Calculated properties

Crystal	Symmetry	Theory	Result
B33 NiTi	-	LDA	volume of the unit cell 102.8 Å³; number of formula units Z 4
Y2SnTe4	C2/m	r²SCAN	volume of the unit cell 502.0 Å³; number of atoms in the cell 14; volume per atom 35.86 Å³
YN	P4/nmm	PET-MAD-S 1.6 (machine-learned potential)	volume of the unit cell (4 atoms) 63.20 Å³
TiAgIn2	P3m1	MACE-MPA-0 (machine-learned potential)	volume of the unit cell (Z = 1) 84.30 Å³